Simulation summary

1. La2In3GaAl4 (Amm2): HSE06 hybrid DFT volume 23.3 Å³ per atom
2. orthorhombic UB2C: r2SCAN meta-GGA volume 11.1 Å³ per atom
3. KSrP (Pnma): r²SCAN+rVV10 volume 31.4 Å³ per atom
4. Ni2CuAl3 (P3m1): HSE03 volume 13.0 Å³ per atom
5. HfPdAgSi2 (I-4m2): PET-OMat-S (machine-learned potential) volume 16.3 Å³ per atom
6. Hf4AlC3 (P63/mmc): GGA-PBEsol volume 14.4 Å³ per atom
7. Cu2MnSnTeSe3 (Cm): SevenNet-0 (machine-learned potential) volume 25.6 Å³ per atom
8. Mn3Ga2O8 (C2/m): r²SCAN+U volume 10.6 Å³ per atom
9. CuAg4In (P4/mmm): r2SCAN meta-GGA volume 17.2 Å³ per atom
10. KNaGeF6 (Pnma): r2SCAN meta-GGA volume 14.3 Å³ per atom
11. La3SbS6 (Cmc21): r²SCAN+rVV10 volume 27.1 Å³ per atom
12. Cs2CaICl3 (Immm): DFT-LDA volume 37.5 Å³ per atom